Sn2Pb2SSe2Te (Pmm2) by optB86b-vdW => volume of the unit cell 234.1 Å³, number of atoms in the cell 8, volume per atom 29.26 Å³
ceria (CeO2) (Fm-3m) by DFT (LDA) => volume of the unit cell 153.8 Å³, number of formula units Z 4, volume per atom 12.82 Å³
MoCo2Ga (I4/mmm) by DFT (PBEsol) => volume of the unit cell (8 atoms) 96.58 Å³, volume per atom 12.07 Å³
In6GaP4As3 (R3m) by PET-OMAD-S (machine-learned potential) => volume of the unit cell (hexagonal axes) 1085 Å³, number of formula units Z 3
CsLiPbSe2 (C2/m) by DFT (r2SCAN) => volume of the unit cell (Z = 4) 700.8 Å³
YLuF6 (Fm-3m) by DFT (PBEsol) => volume of the unit cell 632.7 Å³, number of formula units Z 4
Sb4Se3TeS2 (Cm) by PBEsol+D3 => volume of the unit cell 517.7 Å³, number of formula units Z 2, volume per atom 25.88 Å³
Hg3Al2Se6 (C2) by DFT (r2SCAN) => volume of the unit cell 594.2 Å³, number of formula units Z 2
Co5AlSi2 (Immm) by DFT (PBEsol) => volume of the unit cell (Z = 2) 169.0 Å³
Ni2S (C2/c) by DFT (r2SCAN) => volume of the unit cell (12 atoms) 154.8 Å³
MgS (P42/mnm) by DFT (PBEsol) => volume of the unit cell 188.0 Å³, number of formula units Z 4, volume per atom 23.51 Å³
In3B2As5 (Imm2) by GAM => volume of the unit cell 456.3 Å³, number of atoms in the cell 20
YAs2O4I (Amm2) by r2SCAN+rVV10 => volume of the unit cell (Z = 2) 273.1 Å³, volume per atom 17.07 Å³
MgYCu2 (P63/mmc) by SG4 => volume of the unit cell (Z = 2) 145.4 Å³
ErZn5 (P6/mmm) by DFT (PBEsol) => volume of the unit cell 98.29 Å³, number of formula units Z 1, volume per atom 16.38 Å³
HfTaB4 (P6/mmm) by DFT (PBE) => volume of the unit cell 57.36 Å³, number of formula units Z 1, volume per atom 9.560 Å³